Computed values

We ran r2SCAN on Co₃Cs₂S₄ in Ibam, orthorhombic and found that its stiffness coefficient c44 is 20.1 GPa, its stiffness coefficient c55 is 19.6 GPa and its stiffness coefficient c66 is 25.2 GPa.
We ran r2SCAN+rVV10 on a film of TiSe₂ (0001) on Sb₂TeSe₂ (0001) and found that its shortest distance across the interface is 3.58 Å.
When Os on the Hf site (Os_Hf) in amorphous Hf₁₈.₁₈Si₁₈.₁₈N₁₈.₁₈O₄₅.₄₅ (at.%) is calculated with HSE06 (remark: this method failed its lab check in oxides; a learned potential made the glass), the σ[ε(+2/+1)] over sites, level referenced to the VBM is 0.56 eV, the σ[ε(+1/0)] over sites, level referenced to the VBM is 0.21 eV, the σ[ε(0/-1)] over sites, level referenced to the VBM is 0.27 eV, the σ[ε(-1/-2)] over sites, level referenced to the VBM is 0.46 eV, the σ[ε(+2/0)] over sites, level referenced to the VBM is 0.32 eV and the σ[ε(0/-2)] over sites, level referenced to the VBM is 0.34 eV.
When MnH₂CPO₆ in C2/m, monoclinic is calculated with r2SCAN+U, the maximum sphere-projected spin moment is 4.28 μB.
When Mo₁₀Rb₃O₃₀ in C2/m, monoclinic is calculated with r2SCAN+U, the saturation magnetic polarisation Js is 0.018 T.
When sodium octafluoroprotactinate(V) in I4/mmm, tetragonal is calculated with r2SCAN, the maximum polar LO phonon wavenumber is 516 cm^-1.
When Cs2B12I12 in R-3 is calculated with r2SCAN+rVV10 shifted to the HSE06 gap, the direct-transition absorption onset at α = 1 × 10⁴ cm⁻¹ is 3.32 eV, the calculated blueshift of the absorption onset from the bandgap is 0.66 eV, the direct-transition absorption onset at α = 10 × 10⁴ cm⁻¹ is 5.54 eV, the absorption coefficient at 589 nm from direct transitions is 0.00 per μm and the photovoltaic efficiency limit of a 0.5 μm film from direct optical transitions is 2.2 %.
We ran r2SCAN on Hf2MnPt in P4/mmm and found that its η of the EFG at Mn is 0.00.
When amorphous Al₀.₅₈Sr₀.₂₈Si₀.₁₄O₀.₆₁₄N₀.₅₄₄ is calculated with r2SCAN with HSE06's shift (remark: a learned potential made the glass), the calculated band gap energy by the Tauc method is 4.157 eV and the index of refraction at 633 nm is 1.881.
When holes in Ag2Ta4O11 in R-3c is calculated with r2SCAN with spin–orbit coupling (remark: The holes are so heavy that they may hop rather than move in bands, which the calculation assumes), the S (300 K, doping 1e+18 cm⁻³) is 730 μV K⁻¹, the S (300 K, doping 1e+19 cm⁻³) is 531 μV K⁻¹, the S (300 K, doping 1e+20 cm⁻³) is 334 μV K⁻¹ and the S (300 K, doping 1e+21 cm⁻³) is 143 μV K⁻¹.
We ran r2SCAN on HfSrAs₂ in R3̄m, rhombohedral and found that its formation enthalpy is -1.33 eV atom⁻¹.
We ran r2SCAN+rVV10 on InY₅Se₄ in I4/m, tetragonal and found that its electronic DOS at the Fermi energy is 0.32 per eV per atom.
We ran r2SCAN on Ir₅Ru₂Fe₂ in C2/m, monoclinic and found that its bandgap calculated with spin–orbit coupling (SOC) is 0.00 eV.
When SnCdSbP in Cc, monoclinic (at a temperature of 300 K) is calculated with r2SCAN+rVV10, the phonon thermal conductivity (κph) is 6.2 W/mK, the monoisotopic lattice thermal conductivity is 6.3 W/mK, the lattice thermal conductivity at a grain size of 100 nm is 2.6 W/mK, the lattice thermal diffusivity αL is 4.7 mm²/s, the volumetric heat capacity at constant volume is 1.32 MJ/(m³ K) and the heat-capacity-weighted relative anharmonic linewidth (% of phonon frequency) is 1.1.
When TaMo in Pm-3m is calculated with r2SCAN, the ε″ (interband, 3 eV) is 19 and the ε″ (interband, 5 eV) is 18.
We ran PBEsol on VBi₂SbO₈ in I4̄, tetragonal (at 20 gigapascals) (remark: without LO-TO splitting) and found that its top zone-centre optical mode is 797 cm^-1.